DFT results

Q: What does r2SCAN give for SrPd<sub>3</sub>Ag<sub>2</sub> [P6/mmm, hexagonal]?
A: The resistivity times mean free path along worst axis is 18.6 ×10⁻¹⁶ Ω m².

Q: What does r2SCAN give for CaY<sub>2</sub>Ir<sub>9</sub> [R-3m, rhombohedral]?
A: The resistivity times mean free path along worst axis is 16.2 ×10⁻¹⁶ Ω m².

Task: estimate the r2SCAN result for Pd<sub>3</sub>AuSb<sub>8</sub> [R-3, rhombohedral].
Answer: resistivity times mean free path along worst axis 29.1 ×10⁻¹⁶ Ω m²

Task: estimate the r2SCAN result for Sc2ZnAl2 [C2/m].
Answer: resistivity times mean free path along worst axis 29.5 ×10⁻¹⁶ Ω m²

Task: estimate the r2SCAN result for WNi6Pt5 [Immm].
Answer: resistivity times mean free path along worst axis 14.1 ×10⁻¹⁶ Ω m² and spin polarisation of current 0.0 %

Task: estimate the r2SCAN result for SrNiSi3 [I4mm].
Answer: resistivity times mean free path along worst axis 21.8 ×10⁻¹⁶ Ω m²

Task: estimate the r2SCAN result for MnCoNi<sub>14</sub> [Amm2, orthorhombic].
Answer: resistivity times mean free path along worst axis 11.0 ×10⁻¹⁶ Ω m² and spin polarisation of current 65 %

Task: estimate the r2SCAN result for Ca<sub>2</sub>TiPt<sub>4</sub>Ge<sub>3</sub> [P-4m2, tetragonal].
Answer: resistivity times mean free path along worst axis 24.2 ×10⁻¹⁶ Ω m²